Simulation summary

tetragonal Ag1 Ga1 Hg2 Se4 [I-42m] was studied in DFT (PBEsol), where its cell volume V equals 424.2 Å³ and its number of formula units Z equals 2.